First-principles data

- monoclinic ZrO2 (space group No. 14), C_O-F_i complex: HSE06 (remark: C_O–F_i can rearrange into a lower defect) M_tot (q = -3) 0 μ_B
- ordered Ga0.6Al0.4As (space group No. 119), (001) in-plane biaxial strain of +2%: GFN1-xTB (tight binding) energy relative to the unstrained structure 4.230 meV per atom, average in-plane stress (tensile positive) 1.421 GPa
- CaPdAuSn (space group No. 216): r²SCAN lightness in the CIE L*a*b* color space 89, a* (CIELAB colour) -4, CIE 1976 b* coordinate 21, C* 22
- Bi2TeS2 (space group No. 160), F_Te center, under the most favorable growth conditions for the defect: r2SCAN+rVV10 with HSE06 band edges energy of defect formation with the Fermi level at the gap centre 0.40 eV
- ordered HfSn0.5Si0.5O4 (space group No. 44): TASK electron effective mass 0.48 mₑ
- Sr2IrZnC (space group No. 123), cell parameters taken from Sr2IrAuC: r²SCAN electronic density of states near the Fermi level (within about 0.2 eV) 0.462 states/eV per atom, direction-averaged Drude plasma frequency 4.479 eV, ħω_p,ab 3.357 eV, c-axis unscreened plasma energy 6.135 eV, bulk resistivity × MFP, directional mean 16.13 10⁻¹⁶ Ω m², ρλ perpendicular to the c-axis 24.55 10⁻¹⁶ Ω m²
- CdGaSbSe (space group No. 160), conduction electrons: r2SCAN + spin-orbit coupling (remark: The undoped crystal's own electrons and holes change the coefficient by 10 μV/K or more up to 10¹⁸ per cm³ at 900 K, and the second set's often at heavier doping and lower temperature too. Those values hang on the gap, and on giving electrons and holes the same relaxation time. r2SCAN usually makes a gap too narrow. HSE06 gives these bands a gap of 0.74 eV) S at carrier concentration 1e+18 cm⁻³ and T = 900 K -249 μV/K, S at carrier concentration 1e+19 cm⁻³ and T = 900 K -157 μV/K, S at carrier concentration 1e+20 cm⁻³ and T = 900 K -118 μV/K
- β-NaFeO2-type CdGeN2: HSE06 calculated band gap Eg 2.3 eV
- LaAu2ZnAl (space group No. 119): PBEsol bulk elastic modulus 101 GPa
- amorphous B51Mg26Si13Ca10 oxide: r2SCAN with HSE06's shift (remark: a learned potential made the glass) calculated Tauc-plot optical bandgap 6.624 eV, optical constant n at 633 nm 1.582
- Sr2AlPaO6 (space group No. 14): r²SCAN electric field gradient Vzz at Sr -3.79 ×10²¹ V/m², (Vxx − Vyy)/Vzz at the Sr site 0.46, absolute value of the nuclear quadrupole coupling constant of strontium 27.9 MHz, maximum strontium nuclear quadrupole resonance (NQR) frequency 4.57 MHz, electric field gradient Vzz at Al -0.10 ×10²¹ V/m², (Vxx − Vyy)/Vzz at the Al site 0.75
- K2TlBSe3 (space group No. 11): r2SCAN+rVV10 energy above hull (E_hull) 13 meV per atom, atomization energy per atom 3.50 eV per atom, crystallographic density Dx 4.37 g/cm3, E_form (SOC) -0.824 eV per atom
- MgZnCdO3 (space group No. 1): r2SCAN+D4 mean clamped-ion dielectric constant 4.113, long-wavelength index of refraction (isotropic average) 2.028
- BeZnSn2As4 (space group I-4), Li on Zn's site, in the growth that favours it most: r2SCAN with HSE06 band edges defect formation energy of the 0 charge state for EF at the valence band edge 0.79 eV, defect formation energy of the -1 charge state for EF at the valence band edge 0.81 eV
- Hf2BiAs (space group No. 160): r²SCAN calculated SOC-corrected band gap 0.00 eV
- Y2Zr2O5Se2 (space group No. 139): r²SCAN m* of holes parallel to the (001) plane 0.48 mₑ